| formula | space group | system | method | ε(+/0) − Ev [eV] | donor ionization energy (+/0) [eV] |
|---|---|---|---|---|---|
| KNaTe | Pnma, orthorhombic | Na antisite on the K site | r2SCAN+rVV10 with HSE06 band edges | 0.17 | 2.72 |